compound & symmetry & functional & formation energy [eV/atom] \\
\hline
Cs2OsO2Cl4 & C2/m & SevenNet-l3i5+D3(BJ) (machine-learned potential) & -1.42 \\